- Si2Se (Cmcm), interstitial H: r2SCAN+rVV10 with HSE06 band edges transition level above valence band (+1/-1) 0.33 eV, transition level below conduction band (+1/-1) 0.17 eV
- α-Al2O3 (R-3c), N on O's site next to interstitial H: PBE0 (remark: N_O–H_i(+4) may not be converged; the host may rearrange around N_O–H_i(+4)) transition level above valence band (+4/+2) 1.01 eV
- amorphous Al₃NO₃, interstitial chlorine atom (Clᵢ), avg. over sites: HSE (remark: this method failed its lab check in oxides; a learned potential made the glass) transition level above valence band (+1/0) 1.58 eV, transition level below conduction band (+1/0) 2.99 eV, transition level above valence band (0/-1) 1.25 eV, transition level below conduction band (0/-1) 3.32 eV
- CdCuGaS₃ (Cm), silicon-on-gallium substitution (Si_Ga): HSE transition level above valence band (+1/0) 1.39 eV, transition level below conduction band (+1/0) 0.02 eV
- sillimanite (Al₂O₅Si), silicon self-interstitial (Siᵢ): HSE transition level above valence band (-3/-4) 6.87 eV, transition level below conduction band (-3/-4) 0.20 eV
- bixbyite In₂O₃, zirconium-on-indium substitution adjacent to an indium vacancy (Zr_In–V_In): PBE0 (remark: Zr_In–v_In(+2) can rearrange into a lower defect; the host may rearrange around Zr_In–v_In(+2); the host may rearrange around Zr_In–v_In(+1)) transition level above valence band (+2/+1) 0.92 eV
- HNdO₅S (P2₁/c), nitrogen-on-oxygen substitution (N_O), reduced coordinates (0.2, 0.07, 0.95), position 4e: r2SCAN with HSE06 band edges (remark: 4f levels left out) transition level above valence band (0/-1) 2.83 eV, transition level below conduction band (0/-1) 4.56 eV
- Ag2GeTe2S (Cmc21), interstitial H: r2SCAN+rVV10 with HSE06 band edges transition level above valence band (+1/-1) 0.27 eV, transition level below conduction band (+1/-1) 0.42 eV
- Zn2SeS (R3m), Ce on Zn's site, site 3a at 0 0 0.49: r2SCAN with HSE06 band edges (remark: further charges may be stable) transition level above valence band (+1/0) 2.55 eV, transition level below conduction band (+1/0) 0.06 eV
- AuI₄NaO₁₂ (P1), sodium vacancy (V_Na): HSE transition level above valence band (+1/0) 0.51 eV, transition level below conduction band (+1/0) 3.09 eV, transition level above valence band (0/-1) 0.67 eV, transition level below conduction band (0/-1) 2.92 eV
- Tb3CuSiSe7 (P63), Cu on Tb's site: DD-RSH-CAM (remark: further charges may be stable; 4f levels left out) transition level above valence band (-1/-2) 1.47 eV, transition level below conduction band (-1/-2) 1.08 eV
- BaHfN₂ (P4/nmm), nitrogen self-interstitial (Nᵢ): HSE (remark: further charges may be stable) transition level above valence band (+1/0) 1.13 eV, transition level below conduction band (+1/0) 1.16 eV, transition level above valence band (0/-1) 1.35 eV, transition level below conduction band (0/-1) 0.94 eV
- triclinic Ag₂Mo₂O₇, tantalum-on-molybdenum substitution (Ta_Mo), 2i position, fractional coordinates 0.24, 0.73, 0.04: DD-RSH-CAM (remark: further charges may be stable) transition level above valence band (+1/-1) 1.18 eV, transition level below conduction band (+1/-1) 2.89 eV
- monoclinic Ga₂O₃, calcium-on-gallium substitution adjacent to a nitrogen-on-oxygen substitution (Ca_Ga–N_O): PBE0 transition level above valence band (-1/-2) 3.34 eV
- C₂N₂O₂Sr (R3c), fluorine-on-oxygen substitution (F_O), site multiplicity 18, Wyckoff letter b, coordinates 0.17, 0.42, 0.54: r2SCAN with HSE06 band edges (remark: further charges may be stable) transition level above valence band (+1/-1) 3.06 eV, transition level below conduction band (+1/-1) 2.32 eV
- cubic AlP, silicon-on-phosphorus substitution (Si_P): HSE transition level above valence band (+1/0) 0.23 eV, transition level below conduction band (+1/0) 2.06 eV, transition level above valence band (0/-1) 0.80 eV, transition level below conduction band (0/-1) 1.49 eV